Simulation summary

## Sn3Na2CsSb3 in P3m1
r2SCAN+rVV10 results
magnetic moment: 0.00 μB/atom

## B19 TiPt in Pmma
HSE06+D3 results
remark: in its own antiferromagnetic order
magnetic moment: 0.00 μB/atom

## NiMn3 in P4/mmm
r2SCAN results
magnetic moment: 1.20 μB/atom

## potassium orthovanadate in I-42m
r2SCAN results
magnetic moment: 0.00 μB/atom